Simulation summary

CuPt₃Y₄ in Pm
functional: r²SCAN
real part ε_1 of the complex permittivity for 633 nm light: -2.0
ε″(633 nm): 12